Computed values

1. Sr2FeO2Br2 (I4/mmm): DFT (LDA) (remark: another spin order may be lower) magnetic moment per formula unit 3.54 μB
2. Cs4PtI2 (Imma): DFT (PBE) magnetic moment per formula unit 0.00 μB
3. TbMn2Si2 (I4/mmm): DFT (r2SCAN) (remark: 4f moments left out) magnetic moment per formula unit 0.00 μB
4. ErPtO$_{2}$ (#166): DFT (PBEsol) (remark: another spin order may be lower) magnetic moment per formula unit 3.17 μB
5. V$_{5}$Au$_{7}$ (#12): DFT (r2SCAN) (remark: doubtful; another spin order may be lower) magnetic moment per formula unit 2.82 μB
6. Hf$_{4}$NbMoSe$_{6}$Te$_{6}$ (#1): rVV10 (remark: another spin order may be lower) magnetic moment per formula unit 0.86 μB
7. L12 Ni$_{3}$Pt: WC magnetic moment per formula unit 2.28 μB
8. Co$_{5}$Al$_{3}$ (#65): DFT (r2SCAN) magnetic moment per formula unit 5.86 μB
9. BaCdSnAs$_{2}$ (#36): r2SCAN+rVV10 magnetic moment per formula unit 0.00 μB
10. HoPd₄Ge₃ (P4/mmm): DFT (r2SCAN) (remark: 4f moments left out) magnetic moment per formula unit 0.00 μB
11. V2B3 (Cmcm): DFT (r2SCAN) magnetic moment per formula unit 0.00 μB
12. MgV$_{4}$Os$_{5}$ (#123): DFT (r2SCAN) (remark: the magnetic order is undecided) magnetic moment per formula unit 0.64 μB
13. ScMnFe (#74): DFT (r2SCAN) magnetic moment per formula unit 0.00 μB
14. K$_{3}$AgTe (#161): r2SCAN+rVV10 magnetic moment per formula unit 0.00 μB
15. CoPS$_{3}$ (cobalt thiophosphate) (#12): revPBE+D3 (remark: in its own antiferromagnetic order) magnetic moment per formula unit 0.00 μB
16. jacobsite (Mn ferrite): BEEF-vdW magnetic moment per formula unit 5.00 μB
17. Sc2Te2S (R-3m): DFT (r2SCAN) magnetic moment per formula unit 0.00 μB
18. YNi4Zn (P6222): DFT (r2SCAN) (remark: the magnetic order is undecided) magnetic moment per formula unit 0.25 μB
19. Mn$_{4}$WN$_{5}$ (#82): DFT (r2SCAN) magnetic moment per formula unit 0.00 μB
20. ZrFe3 (R-3m): DFT (r2SCAN) magnetic moment per formula unit 6.0 μB
21. NaLiCuF6 (P-31m): N12 (remark: another spin order may be lower) magnetic moment per formula unit 1.8 μB
22. GaVTe4 (P-6m2): DFT (LDA) magnetic moment per formula unit 0.49 μB
23. Fe$_{3}$Pt (#223): DFT (r2SCAN) magnetic moment per formula unit 9.30 μB
24. GaGdO$_{3}$ (#63): r2SCAN+SOC (remark: another spin order may be lower) magnetic moment per formula unit 6.97 μB
25. C$_{3}$N$_{3}$Cl$_{3}$ (2,4,6-trichloro-1,3,5-triazine) (#15): r2SCAN+D4 magnetic moment per formula unit 0.00 μB
26. Gd$_{3}$TaO$_{4}$N$_{2}$ (#36): hybrid DFT (HSE06) (remark: the magnetic order is undecided) magnetic moment per formula unit 0.00 μB
27. Ti6N5 (C2/m): DFT (r2SCAN) magnetic moment per formula unit 0.00 μB
28. Sr$_{2}$AuScO$_{4}$ (#140): DFT (r2SCAN) magnetic moment per formula unit 0.00 μB
29. RuCu$_{4}$Al$_{7}$ (#166): DFT (r2SCAN) magnetic moment per formula unit 0.00 μB
30. Li2MgZnN2 (I-42d): DFT (r2SCAN) magnetic moment per formula unit 0.00 μB
31. LaRhPb (#189): DFT (PBE) magnetic moment per formula unit 0.00 μB
32. LiMnIn$_{4}$S$_{8}$ (#8): DFT (r2SCAN) magnetic moment per formula unit 4.00 μB